BiCuO3 in Pnma, for T = 600 K; DFT-r2SCAN; lattice contribution to the thermal conductivity parallel to a 1.9 W/m-K; LTC along the b-axis 3.4 W/m-K; lattice thermal conductivity along the c axis 1.8 W/m-K
SrSbAsO6 in P312, for T = 300 K; DFT-r2SCAN; lattice thermal conductivity 9.6 W/m-K; monoisotopic lattice thermal conductivity 9.6 W/m-K; κL at 100 nm grain size 6.5 W/m-K; phonon thermal diffusivity Dph 4.3 mm²/s; CV 2.22 MJ/(m³ K); heat-capacity-weighted anharmonic phonon linewidth as a percentage of frequency 0.98
Ni2PdF8 in C2/m, for T = 600 K; r2SCAN+U; lattice contribution to the thermal conductivity parallel to a 2.3 W/m-K; LTC along the b-axis 3.1 W/m-K; lattice thermal conductivity along the c axis 2.2 W/m-K
K3Ca2UO6 in C2/m, for T = 300 K; r2SCAN+U; lattice thermal conductivity 4.4 W/m-K; monoisotopic lattice thermal conductivity 4.4 W/m-K; κL at 100 nm grain size 3.1 W/m-K; phonon thermal diffusivity Dph 2.0 mm²/s; CV 2.21 MJ/(m³ K); heat-capacity-weighted anharmonic phonon linewidth as a percentage of frequency 1.9
alpha-GaO(OH) in Pnma, for T = 300 K; DFT-r2SCAN; lattice thermal conductivity 12 W/m-K; monoisotopic lattice thermal conductivity 12 W/m-K; κL at 100 nm grain size 7.8 W/m-K; phonon thermal diffusivity Dph 4.0 mm²/s; CV 2.99 MJ/(m³ K); heat-capacity-weighted anharmonic phonon linewidth as a percentage of frequency 1.8
BaLa2ZnS5 in I4/mcm, for T = 300 K; DFT-r2SCAN; lattice thermal conductivity 1.4 W/m-K; monoisotopic lattice thermal conductivity 1.4 W/m-K; κL at 100 nm grain size 1.1 W/m-K; phonon thermal diffusivity Dph 0.87 mm²/s; CV 1.59 MJ/(m³ K); heat-capacity-weighted anharmonic phonon linewidth as a percentage of frequency 3.4
ScP2S6 in R3, at 300 K; r2SCAN+rVV10 (remark: metallic, and in good metals electrons carry most of the heat; the lattice part leaves out scattering by electrons, so may be too high); lattice thermal conductivity 3.0 W/m-K; monoisotopic lattice thermal conductivity 3.0 W/m-K; κL at 100 nm grain size 2.1 W/m-K; phonon thermal diffusivity Dph 1.9 mm²/s; CV 1.57 MJ/(m³ K); heat-capacity-weighted anharmonic phonon linewidth as a percentage of frequency 1.8
YSc2AlS6 in R3, for T = 600 K; DFT-r2SCAN; lattice thermal conductivity 1.9 W/m-K; monoisotopic lattice thermal conductivity 1.9 W/m-K; κL at 100 nm grain size 1.5 W/m-K; phonon thermal diffusivity Dph 0.98 mm²/s; CV 1.90 MJ/(m³ K); heat-capacity-weighted anharmonic phonon linewidth as a percentage of frequency 5.2